DFT results

[r²SCAN] Cu₉Al₃Ge in #215: unit-cell volume = 649.5 Å³, number of atoms in the cell = 52